{"compound": "LiCu2CoF7", "space_group": "C2/c", "method": "r²SCAN", "remark": "another spin order may be lower", "net magnetic moment [μB per formula unit]": 5.00}
{"compound": "BaCe₂YbO₆", "space_group": "R3, No. 146", "method": "r²SCAN", "magnetic moment [μB/formula unit]": 0.00}
{"compound": "VSe₂ (vanadium(IV) selenide)", "space_group": "P6̄m2, No. 187", "method": "r²SCAN+rVV10", "remark": "other calculations of this phase find no net moment", "magnetic moment [μB per formula unit]": 1.00}
{"compound": "MoHg₇SbP₁₂", "space_group": "P3̄, No. 147", "method": "r²SCAN+rVV10", "net moment [μB/formula unit]": 0.00}
{"compound": "Zn₂VN₃", "space_group": "Cmc2₁, No. 36", "method": "r²SCAN", "net magnetic moment [μB per formula unit]": 0.00}
{"compound": "ScUSe3", "space_group": "Cmcm", "method": "r²SCAN", "net magnetic moment [μB/formula unit]": 0.00}
{"compound": "Sr₂HfO₃", "space_group": "Immm, No. 71", "method": "r²SCAN", "total spin moment [μB/formula unit]": 0.00}
{"compound": "SrCuScS₃", "space_group": "Cmcm, No. 63", "method": "r²SCAN+rVV10", "net magnetic moment [μB/formula unit]": 0.00}